DFT-r2SCAN run on O6 Si2 Zr1 (#21) finished: cell volume V = 306.7 Å³, number of formula units Z = 2
PET-OMAD-S (machine-learned potential) run on As1 Li6 P1 S2 Se6 (#8) finished: cell volume V (Z = 2) = 703.8 Å³, volume per atom = 21.99 Å³
PBE+D3(BJ) run on zinc-blende ZnSe finished: unit cell volume (8 atoms) = 180.6 Å³
r²SCAN+rVV10 run on Cs5AuO2(CO3) (Pmm2) finished: unit-cell volume (Z = 1) = 326.0 Å³, volume per atom = 27.17 Å³
DFT-PBEsol run on silver aluminum selenide (AgAlSe2) (#115) finished: unit cell volume = 96.33 Å³, number of formula units Z = 1, volume per atom = 24.08 Å³
DFT-PBEsol run on B1 PbSe finished: volume of the unit cell = 227.4 Å³, number of formula units Z = 4
DFT-PBEsol run on intermetallic PtCu3 (#65) finished: cell volume V (8 atoms) = 99.56 Å³
MACE-MPA-0 (machine-learned potential) run on platinum rhodium silicide (PtRhSi) (#216) finished: volume of the unit cell = 180.9 Å³, number of formula units Z = 4
r²SCAN+rVV10 run on calcium yttrium telluride (Ca2Y3Te6) (#12) finished: volume of the unit cell (Z = 2) = 715.2 Å³
DFT (LDA) run on Rb2K2BeAs2 (R-3m) finished: unit cell volume (hexagonal axes, 21 atoms) = 706.0 Å³, volume per atom = 33.62 Å³
PBE+D3(BJ) run on hafnium vanadium sulfide (HfVS4) (#187) finished: unit cell volume (6 atoms) = 113.6 Å³
DFT-HSE06 run on zinc cadmium selenide (ZnCdSe2) (#65) finished: unit-cell volume = 437.4 Å³, number of atoms in the cell = 16
PBE+D3(BJ) run on LaTe3 (Cmcm) finished: conventional cell volume = 498.1 Å³, number of atoms in the cell = 16
DFT (LDA) run on intermetallic Zr2ZnIn (#139) finished: unit cell volume = 152.4 Å³, number of formula units Z = 2
r²SCAN+U run on bismuth gallium vanadium oxide (BiGa8V7O24) (#164) finished: volume of the conventional unit cell = 426.4 Å³, number of formula units Z = 1
DFT-r2SCAN run on magnesium iron nickel phosphide (MgFe3Ni3P4) (#187) finished: cell volume (11 atoms) = 130.8 Å³, volume per atom = 11.89 Å³